Simulation summary

r²SCAN run on Ir3Mg in Cmmm finished: heat of formation = -0.22 eV per atom
r²SCAN run on Sc3Se in Cmcm finished: heat of formation = -0.89 eV per atom
PBEsol run on Al6InP7 in Imm2 finished: heat of formation = -0.52 eV per atom
r²SCAN run on Sn3GaCu4La2 in P-4m2 finished: heat of formation = -0.51 eV per atom
r²SCAN run on gallium (Ga) in Cmcm finished: heat of formation = 0.08 eV per atom
r²SCAN+rVV10 run on TiScTe4 in P2/m finished: heat of formation = -0.96 eV per atom
r²SCAN run on VNiSi3 in P2/m (remark: doubtful) finished: heat of formation = -0.15 eV per atom
r²SCAN+rVV10 run on LiCaSbCl6 in P-31c finished: heat of formation = -1.84 eV per atom